First-principles data

DFT (r2SCAN) predicts that Ca2Ir2Sn3 in No. 12 has a stiffness matrix element C44 of 62.7 GPa, a stiffness matrix element C55 of 44.9 GPa, a stiffness matrix element C66 of 33.8 GPa, a stiffness matrix element C15 of 6.0 GPa, a stiffness matrix element C25 of 2.7 GPa and a stiffness matrix element C35 of 28.8 GPa.
r²SCAN+D4 predicts that LiSb2Te4 in No. 166 has a minimum plasma frequency over all directions of 2.17 eV, a maximum plasma frequency over all directions of 3.32 eV, a Drude plasma frequency for E ∥ a of 3.32 eV, an ω_p,b of 3.32 eV, a ħω_p,c of 2.17 eV and an rms Fermi velocity of 5.20 10⁵ m/s.
DFT (PBEsol) gives Cu substituting for Sn in MnCo2Sn in Fm-3m (1 in 8) a density of electronic states g(E) within roughly 0.4 eV on either side of the Fermi level of 0.620 states/eV per atom, a DOS spin polarization near E_F of 31.66 %, a net magnetic moment of the simulation cell (spin only) of 38.34 μB and a maximum site-projected spin moment of 3.088 μB.
r²SCAN+rVV10 predicts that Y6Te2S in No. 12 has a ΔH_f of -1.23 eV atom⁻¹.
DFT (r2SCAN) gives YSc2In in No. 71 a reflectivity at 450 nm of 48 %, a reflectivity at 550 nm of 52 %, a reflectivity at 633 nm of 51 % and a reflectivity at 650 nm of 52 %.
r²SCAN+rVV10 gives indium formate in No. 173 an in-plane (ab) electron effective mass of 18 m0 and an electron m* (∥ c) of 31 m0.
r²SCAN with HSE06 band edges predicts that a V_{Sr} center in Sr2CuO2Br in No. 166 has a no. of unpaired electrons for defect charge 0 of 2, a no. of unpaired electrons for defect charge -1 of 1 and a no. of unpaired electrons for defect charge -2 of 0.00.
optPBE-vdW gives WAlO4 in No. 47 a calculated band gap of 0.00 eV.
DFT (r2SCAN) predicts that TiVCr in Amm2 has a magnetic moment per atom of 0.00 μ_B/atom.
r²SCAN+rVV10 with HSE06 band edges gives S vacancy in 1T-PtS2 in P-3m1 a zero-phonon line for hole capture in charge state -1 of 0.82 eV, a relaxation energy for hole capture in charge state -1 of 0.15 eV, a mean phonon energy ħω for hole capture at q = -1 of 30 meV and a peak photon energy emitted if hole capture by the -1 charge state is radiative of 0.67 eV.
DFT (r2SCAN) predicts that Hf2MoC3 in No. 12 has a rigidity modulus of 181 GPa and a tensile modulus of 446 GPa.
DFT (PBEsol) gives YAuAgAl in F-43m a cell volume per atom of 19.1 Å³ per atom.